1. CoV4Sb2 in I4/mcm, No. 140: PBE conventional cell volume (28 atoms) 456.1 Å³